[r²SCAN] amorphous molybdenum-aluminum-boron (46 at.% Mo, 20 at.% Al and 34 at.% B) (remark: a learned potential made the glass; this method failed its lab check): total thermal conductivity at 300 K = 4.15 W/(m K), electronic thermal conductivity at 300 K = 3.52 W/(m K), vibrational thermal conductivity at 300 K = 0.63 W/(m K)
[r²SCAN] amorphous tungsten-copper (59 at.% W and 41 at.% Cu) (remark: a learned potential made the glass; this method failed its lab check): total thermal conductivity at 300 K = 5.43 W/(m K), electronic thermal conductivity at 300 K = 4.86 W/(m K), vibrational thermal conductivity at 300 K = 0.57 W/(m K)
[r²SCAN] melt-quenched amorphous zirconium-molybdenum-nitrogen (50 at.% Zr, 38 at.% Mo and 12 at.% N) (remark: a learned potential made the glass; some cells are partly ordered; this method failed its lab check): total thermal conductivity at 300 K = 5.29 W/(m K), electronic thermal conductivity at 300 K = 4.68 W/(m K), vibrational thermal conductivity at 300 K = 0.61 W/(m K)